r2SCAN+rVV10 gives a substitutionally disordered alloy of Sn0.619Cr0.381Se2 [No. 164] a heat of formation of -0.49 eV atom⁻¹. DFT (LDA) predicts that ScNi2Cd [Fm-3m] has a frequency of the lowest Γ-point optical mode (negative values denote imaginary frequencies) of 164.3 cm-1. DFT-r2SCAN gives K3Zn2PdF9 [P-3m1] an effective hole mass parallel to the ab plane of 2.2 m_0. HSE06 with spin–orbit coupling gives hole carriers in Sc2S3 (scandium(III) sulfide) [No. 70] an absolute Seebeck coefficient S(T = 300 K) at doping level N = 1e+18 cm⁻³ of 501 uV/K, an absolute Seebeck coefficient S(T = 300 K) at doping level N = 1e+19 cm⁻³ of 306 uV/K, an absolute Seebeck coefficient S(T = 300 K) at doping level N = 1e+20 cm⁻³ of 139 uV/K and an absolute Seebeck coefficient S(T = 300 K) at doping level N = 1e+21 cm⁻³ of 44 uV/K.